Hf3Te2(001) (I4/mmm) on top of TiPtGe(100) (F-43m) by r2SCAN+rVV10 (remark: this method failed a lab check: work of separation) => W_sep 1.10 J m⁻²
ZrAu4Ga2 (R-3m) by r²SCAN (remark: metallic, and in good metals electrons carry most of the heat) => bulk/shear modulus ratio 4.45, longitudinal wave velocity 3.45 km/s, v_t 1.43 km/s, Debye-averaged speed of sound 1.62 km/s, Debye temperature 183 K, amorphous limit of the lattice thermal conductivity 0.50 W/(m·K)
amorphous Ge56Ga44 oxide by r²SCAN (remark: a learned potential made the glass) => static k value 9.226
Mg2Sn2AsP3 (C2), Ni on Mg's site by r2SCAN+rVV10, against HSE06's band edges => donor depth below E_c 1.64 eV, acceptor energy level E_A measured from the top of the valence band 1.13 eV, energy separation between the deepest defect level and the nearest band edge 0.78 eV
UTiNb2O10 (Fddd, No. 70) by r²SCAN => vibrational free energy at 50 K 68 meV/atom, vibrational free energy at 100 K 66 meV/atom, vibrational free energy at 200 K 56 meV/atom, vibrational free energy at 298 K 38 meV/atom, vibrational free energy at 600 K -53 meV/atom, vibrational free energy at 1000 K -228 meV/atom
CoNiAs (Amm2) by r²SCAN => density of states at the Fermi level 0.34 per eV per atom
YHS2 (Pmn21) by r2SCAN+D3(BJ) => conduction-band effective mass 1.39 m₀
La5Ni6In11 (Cmmm) by r²SCAN => La 5d PDOS per atom integrated over occupied states 2.2, lanthanum 5d band centre (filled states only, Fermi level at zero) -2.43 eV, La 4f PDOS per atom integrated over occupied states 0.2, lanthanum 4f band centre (filled states only, Fermi level at zero) -1.55 eV, Ni 3d PDOS per atom integrated over occupied states 8.9, nickel 3d band centre (filled states only, Fermi level at zero) -1.83 eV
quaternary Heusler VFeCoAl (F-43m) by r²SCAN => d ln M/d ln V 2.59, bulk modulus (K) 180 GPa
CrRh3Zn2 (Cmmm, No. 65) by r²SCAN (remark: metallic, and in good metals electrons carry most of the heat) => bulk/shear modulus ratio 2.25, longitudinal wave velocity 5.60 km/s, v_t 2.96 km/s, Debye-averaged speed of sound 3.30 km/s, Debye temperature 415 K, amorphous limit of the lattice thermal conductivity 1.1 W/(m·K)
TbPt2Sn (P6_3/mmc, No. 194) by r²SCAN => V/N 20.2 Å³/atom
MoPt4Ni3 (I4/mmm, No. 139) by GGA-PBEsol => V/N 13.3 Å³/atom
LaY2Ga (P4/mmm) by r²SCAN => unscreened Drude plasma frequency ħω_p 3.40 eV, minimum Drude plasma frequency over polarization directions 1.33 eV, lowest-energy plasmon 12.58 eV, −ε_1/ε_2 at 633 nm 0.06, total solar absorptance of an opaque surface 42 %, visible transmittance T_vis at a film thickness of 10 nm 22 %
RhPtCu6 (P4/mmm) by r²SCAN => principal component of the electric field gradient at the rhodium site -0.66 ×10²¹ V/m², electric field gradient asymmetry η at the rhodium nucleus 0.00
NiAsS (P2_13, No. 198) by r²SCAN => magnetic moment at the Ni site 0.17 μB
Rh4SiB (C2/c, No. 15) by r²SCAN => perceptual lightness L* 81, color coordinate a* -1, b* 9, colour coordinate C* (CIELAB) 9
MgCd4Se5 (R3m, No. 160) by HSE06 + SOC => thermopower of the undoped material at 900 K assuming DOS-proportional scattering -923 μV/K
SrMgZnF6 (P-31c), electrons by HSE06 + SOC => peak thermoelectric power factor per relaxation time at room temperature 3.0 ×10¹⁰ W/(m K² s), peak thermoelectric power factor per relaxation time at 900 K 17 ×10¹⁰ W/(m K² s)
La6RuPt2 (P21/c) by r²SCAN => d_NN(La–Ru) 2.75 Å, d_NN(La–Pt) 2.95 Å
Ti3SnO8 (P2) by r²SCAN => wavenumber ν̃ of the most intense IR line 372 cm^-1, intensity of the strongest IR band 2500 km/mol, total integrated IR intensity 21495 km/mol, frequency of the highest polar LO mode 827 cm^-1
ZnGa2S4 (P-42m, No. 111), H_i, in the growth regime where the defect forms most readily by r2SCAN with HSE06 band edges => defect formation energy at the valence band maximum (q = +1) -0.40 eV, defect formation energy at the valence band maximum (q = -1) 4.50 eV
VWRh6 (P-6m2) by r²SCAN => incompressibility 297 GPa
Hf3VC3N (R3m, No. 160) by HSE (remark: doubtful: it includes the strain energy of another functional's geometry) => ΔH_f -1.17 eV/atom
Ba5Sr4In4 (I4/m, No. 87), (100) slab, outermost layer Ba, subsurface BaSrIn by r²SCAN => electron work function 2.29 eV
Li3Ce2PaS6 (C2/m) by r²SCAN => cerium 5d density of states at the Fermi energy per eV per cerium atom 0.70, cerium 4f density of states at the Fermi energy per eV per cerium atom 0.79, protactinium 6d density of states at the Fermi energy per eV per protactinium atom 0.52, protactinium 5f density of states at the Fermi energy per eV per protactinium atom 2.12, sulfur 3p density of states at the Fermi energy per eV per sulfur atom 0.050
RbZn4P3 (P4/mmm, No. 123) by r²SCAN => 11 component of the elastic stiffness tensor in Voigt notation 117 GPa, 12 component of the elastic stiffness tensor in Voigt notation 16.0 GPa, 13 component of the elastic stiffness tensor in Voigt notation 18.9 GPa, 33 component of the elastic stiffness tensor in Voigt notation 61.5 GPa, 44 component of the elastic stiffness tensor in Voigt notation 17.2 GPa, 66 component of the elastic stiffness tensor in Voigt notation 23.6 GPa
clinopyroxene ZnSiO3, N_O, 8f site at (0.14, 0.47, 0.47) by r2SCAN with HSE06 band edges => no-phonon line energy for electron trapping by the defect in charge state 0 3.19 eV, relaxation energy E_rel (electron capture, initial charge 0) 1.28 eV, average vibrational quantum for electron capture by a centre of charge 0 81 meV, lower-bound estimate of the Huang–Rhys parameter S for electron trapping in charge state 0 15.8, classical ΔE_b for nonradiative electron capture at charge 0 0.71 eV, E_em (radiative e⁻ capture, initial charge 0) 1.91 eV
Rh2CuNiAl2 (Fmm2, No. 42) by DFT-LDA => DOS within ~0.4 eV of E_F 0.669 states/eV per atom
Te2SO7 (Pmn2_1, No. 31) by r2SCAN+rVV10 => calculated electronic band gap 4.07 eV
MnPd5Au6 (Immm, No. 71) by r²SCAN => manganese 3d density of states at the Fermi energy per eV per manganese atom 0.11, palladium 4d density of states at the Fermi energy per eV per palladium atom 0.29, gold 5d density of states at the Fermi energy per eV per gold atom 0.11
CdGaAsS (Pca21) by r2SCAN+rVV10 => calculated electronic band gap 1.28 eV
MnSO3·3H2O (P2_12_12_1, No. 19) by r2SCAN+U+rVV10 => ΔH_f -1.30 eV/atom